1. CuCoAs2O7 [P1]: r²SCAN+U elastic constant (C44) 48.0 GPa, elastic constant (C55) 47.6 GPa, elastic constant (C66) 63.3 GPa, elastic constant (C14) -4.0 GPa, elastic constant (C15) -5.3 GPa, elastic constant (C16) 16.9 GPa
2. Co3La2Si5 [Ibam]: r2SCAN field gradient Vzz (La) 4.23 ×10²¹ V/m², field gradient's asymmetry (La) 0.35, quadrupole coupling size (La) 21.1 MHz, highest NQR line (La) 4.46 MHz
3. Ba2Cu6P3 [P-62m]: r2SCAN states at the Fermi level 0.13 per eV per atom
4. VTi3C4 [Cmmm]: r2SCAN density 5.14 g/cm³, energy above competing phases 14 meV/atom, cohesive energy 7.02 eV/atom, states at Fermi level 0.29 per eV per atom
5. FexAl1−xPt3 (x = 0.75) [Pm-3m], configurationally random alloy: r2SCAN mean sizes of spin moments in atomic spheres (Fe) 3.61 μB, mean sizes of spin moments in atomic spheres (Pt) 0.09 μB
6. Dy3Mg13 [Pm-3m]: PBEsol (remark: 4f levels left out) computed band gap 0.00 eV
7. NiAs-type MnSb [P6_3/mmc]: r2SCAN shear modulus 34.6 GPa, Young's modulus 85.8 GPa, Poisson ratio 0.24, density 6.79 g/cm³, hydrostatic bulk modulus 53.7 GPa, universal anisotropy index 0.52; vs measured: density 6.9 g/cm³ (hexagonal, 298 K)
8. C10H13O11Pr [P-1], (100) surface, ending in H (out of CH2O2) over H (out of 3 H), 2 O, half a plane of O, 2 H (out of 3 H), H, CHO2 (out of CH2O2) and O: r²SCAN+rVV10 outer atoms move out from slab middle (H) -0.27 Å
9. CoRhSb6 [C2/m]: r2SCAN mean Bader charge (Co) -0.22 e, mean Bader charge (Rh) -0.62 e, mean Bader charge (Sb) 0.14 e
10. IrInSrO6 [P-31c]: r2SCAN plasma frequency 1.24 eV, rms Fermi velocity 1.32 ×10⁵ m/s, resistivity times mean free path 46.3 ×10⁻¹⁶ Ω m², lowest plasma frequency 0.82 eV, highest plasma frequency 1.40 eV, resistivity times mean free path along best axis 37.9 ×10⁻¹⁶ Ω m²
11. CsCuTiSe3 [P21/m]: r²SCAN+rVV10 volume 25.4 Å³/atom
12. V2Cu3Tl3S8 [C2]: r2SCAN distance to the next valence band 0.15 eV